Simulation summary

| compound | space group | case | functional | remark | result |
|---|---|---|---|---|---|
| MgZr2Al | P4/mmm | - | DFT-r2SCAN | - | average Bader charge of Mg 1.18 e; average Bader charge of Zr -0.13 e; average Bader charge of Al -0.84 e |
| ZrV6Sn4 | R-3m | - | DFT-r2SCAN | - | plasma energy 2.16 eV; rms band velocity at the Fermi level 2.67 ×10⁵ m/s; ρ_0 × λ 30.2 ×10⁻¹⁶ Ω m²; ω_p,min 1.52 eV; ω_p,max 2.42 eV; ρλ along the most favorable axis 24.7 ×10⁻¹⁶ Ω m² |
| Y3CuSnS7 | P63 | - | DFT-r2SCAN | signs depend on the cell's orientation | lattice contribution to the linear electro-optic coefficient r33 -0.70 pm/V; lattice contribution to the linear electro-optic coefficient r51 0.93 pm/V; lattice contribution to the linear electro-optic coefficient r13 0.53 pm/V; lattice contribution to the linear electro-optic coefficient r41 0.06 pm/V |
| ordered Mg0.5Cd0.5O | R-3m | interstitial Mg (Mg_i), at the chemical potential limit most favorable to the defect | r²SCAN with HSE06 band edges | further charges may be stable | formation energy (charge +2, Fermi level at VBM) 0.98 eV; formation energy (charge +1, Fermi level at VBM) 3.73 eV |
| Cs4PbGe3Br12 | Im-3m | - | r²SCAN+rVV10 | - | germanium 4s band centre (filled states only, valence band top at zero) -7.43 eV; Ge 4p PDOS per atom integrated over occupied states 1.7; Br 4p PDOS per atom integrated over occupied states 5.5; bromine 4p band centre (filled states only, valence band top at zero) -3.26 eV |
| La3Mo4O16F | P-1 | Zr incorporated on the La sublattice (ZrLa), Wyckoff site 2i, x = 0.22, y = 0.72, z = 0.38 | r²SCAN with HSE06 band edges | further charges may be stable | emission bandwidth at 300 K for hole capture by a center of charge 0 0.75 eV |
| Mg8RuIr2 | Immm | - | DFT-r2SCAN | - | N(E_F) 0.35 per eV per atom |
| BaBi4O6Br2 | I4/mmm | N incorporated on the O sublattice (NO) (next to 2 Bi), 1 of 12 replaced | HSE06+D3(BJ) | - | electronic DOS in a window of about ±0.4 eV centered on the Fermi energy 0.090 states/eV per atom |
| Ti3NbGe5Si3 | P2 | Cu incorporated on the Ge sublattice (CuGe) (next to 4 Ge, 1 Nb, 5 Si and 4 Ti), 1 of 15 replaced | r²SCAN+SOC | - | electronic DOS in a window of about ±0.4 eV centered on the Fermi energy 0.362 states/eV per atom |
| La2Al2S | R-3m | using the La2Al2Se cell parameters | DFT-HSE06 | - | calculated VBM–CBM gap 0.00 eV |
| In2SiS | R-3m | - | DFT (LDA) | - | electronic DOS in a window of about ±0.2 eV centered on the Fermi energy 0.435 states/eV per atom; mean carrier speed at the Fermi energy 7.701 10⁵ m/s |
| Cu2HgSiSeTe3 | Cc | - | DFT-r2SCAN | - | calculated VBM–CBM gap 0.00 eV |